| formula | space group | system | theory | remark | result |
|---|---|---|---|---|---|
| Cd2SnPbGe2P2As2 | P1, #1 | -0.8% biaxial strain in the (100) plane | MACE-MPA-0 (machine-learned potential) | - | lowest optical phonon at the zone centre (negative if imaginary) 28.65 cm⁻¹ |
| ZnMg2 | I4/mcm, #140 | - | HSE06 | - | lowest optical phonon at the zone centre (negative if imaginary) 108.0 cm⁻¹ |
| MgZn5Se4Te2 | P3m1, #156 | - | PBEsol | - | lowest optical phonon at the zone centre (negative if imaginary) 24.63 cm⁻¹ |
| Si2Cl | R-3m, #166 | - | rev-vdW-DF2 | - | lowest optical phonon at the zone centre (negative if imaginary) 69.85 cm⁻¹; mean lattice thermal conductivity at 300 K 9.428 W/(m K); lattice thermal conductivity across the c axis at 300 K 13.67 W/(m K); mean lattice thermal conductivity at 300 K with a single isotope of each element 9.714 W/(m K) |
| CsRbK2ZnP2 | R3m | - | HSE06 | - | lowest optical phonon at the zone centre (negative if imaginary) 37.36 cm⁻¹ |
| ordered Cd0.5Hg0.5S | I-42d, #122 | +1.5% biaxial strain in the (100) plane | optB88-vdW | - | lowest optical phonon at the zone centre (negative if imaginary) 23.01 cm⁻¹ |
| ordered HgS0.8Te0.2 | R3m, #160 | - | MACE-MPA-0+D3(BJ) (machine-learned potential) | - | lowest optical phonon at the zone centre (negative if imaginary) 12.00 cm⁻¹ |
| Mg2Hg2Se3Te | R3m, #160 | +1% biaxial strain in the (11-20) plane | r2SCAN | - | lowest optical phonon at the zone centre (negative if imaginary) 18.88 cm⁻¹ |
| MgTaZn2 | Fm-3m, #225 | - | HSE12 | - | lowest optical phonon at the zone centre (negative if imaginary) 149.1 cm⁻¹ |
| Sc2HfN | Immm, #71 | - | HSE06 | - | lowest optical phonon at the zone centre (negative if imaginary) 154.8 cm⁻¹ |
| VRu2Zn | P4/mmm, #123 | - | PET-OMAD-S (machine-learned potential) | - | lowest optical phonon at the zone centre (negative if imaginary) 138.3 cm⁻¹ |
| MgRh2O6 | P-31m | - | MACE-MPA-0 (machine-learned potential) | - | lowest optical phonon at the zone centre (negative if imaginary) 130.8 cm⁻¹ |
| Ga2InAsSb2 | Imm2, #44 | +4.5% uniaxial strain along [001], other dimensions held | PET-MAD-S 1.6 (machine-learned potential) | - | lowest optical phonon at the zone centre (negative if imaginary) 52.34 cm⁻¹ |
| ScIn2S4Br | C2/m, #12 | - | r2SCAN | - | lowest optical phonon at the zone centre (negative if imaginary) -114.9 cm⁻¹ |
| WCu3 | Pm-3m | - | N12 | doubtful | lowest optical phonon at the zone centre (negative if imaginary) 103.2 cm⁻¹ |
| Sc2AgP2O | C2/m, #12 | - | MACE-MPA-0 (machine-learned potential) | - | lowest optical phonon at the zone centre (negative if imaginary) 74.99 cm⁻¹ |
| Cu2ZnGeTe4 | I-4 | -0.5% biaxial strain in the (001) plane | r2SCAN | - | lowest optical phonon at the zone centre (negative if imaginary) 56.30 cm⁻¹ |
| GeTa2C2Sn | I-4m2 | - | HISS | - | lowest optical phonon at the zone centre (negative if imaginary) -94.00 cm⁻¹ |
| Ga2AlBAs4 | R3m | - | GFN1-xTB (tight binding) | - | lowest optical phonon at the zone centre (negative if imaginary) 36.80 cm⁻¹ |
| Ti2CSi | P63/mmc, #194 | +1% biaxial strain in the (0001) plane | HISS | - | lowest optical phonon at the zone centre (negative if imaginary) 126.3 cm⁻¹ |
| MgHfN2 | I41/amd | - | r2SCAN | - | lowest optical phonon at the zone centre (negative if imaginary) 135.7 cm⁻¹; mean lattice thermal conductivity at 300 K 18.21 W/(m K); lattice thermal conductivity across the c axis at 300 K 19.03 W/(m K); lattice thermal conductivity along the c axis at 300 K 16.57 W/(m K); mean lattice thermal conductivity at 300 K with a single isotope of each element 18.55 W/(m K) |
| B6Sb5P | P31m, #157 | +4.5% shear strain between [11-20] and [0001] | r²SCAN+D3(BJ)-ATM | - | lowest optical phonon at the zone centre (negative if imaginary) 103.2 cm⁻¹ |
| LaZn2Al2 | P4/mmm, #123 | - | WC | - | lowest optical phonon at the zone centre (negative if imaginary) 138.0 cm⁻¹ |
| CaMgAgEu | F-43m, #216 | - | r2SCAN | not the ground state | lowest optical phonon at the zone centre (negative if imaginary) 58.10 cm⁻¹ |
| Au2AgAl | Cmmm, #65 | - | PBEsol | - | lowest optical phonon at the zone centre (negative if imaginary) -40.61 cm⁻¹ |
| Li2ZnSiS4 | I-42m, #121 | - | PBEsol | - | lowest optical phonon at the zone centre (negative if imaginary) 105.8 cm⁻¹; mean electronic relative permittivity 4.858; long-wavelength refractive index (mean over directions) 2.204; birefringence (extraordinary less ordinary index) -0.148 |
| TiHfMoSi6 | P2, #3 | - | MACE-MPA-0 (machine-learned potential) | - | lowest optical phonon at the zone centre (negative if imaginary) 124.1 cm⁻¹ |
| Ba2H3Br | P-3m1, #164 | +3% shear strain between [11-20] and [1-100] | r2SCAN | - | lowest optical phonon at the zone centre (negative if imaginary) 68.12 cm⁻¹; mean electronic relative permittivity 3.932; long-wavelength refractive index (mean over directions) 1.983 |
| Ga5N4Sb | Cm, #8 | - | PBEsol | - | lowest optical phonon at the zone centre (negative if imaginary) 54.23 cm⁻¹ |
| SrRhGe3 | I4mm | - | PBEsol | - | lowest optical phonon at the zone centre (negative if imaginary) 104.5 cm⁻¹ |
| cubic rhenium trioxide | Pm-3m, #221 | at 6 GPa | SOGGA | - | lowest optical phonon at the zone centre (negative if imaginary) 364.5 cm⁻¹ |
| Sn4N4At3Br | Fmm2, #42 | - | rVV10 | - | lowest optical phonon at the zone centre (negative if imaginary) 29.80 cm⁻¹ |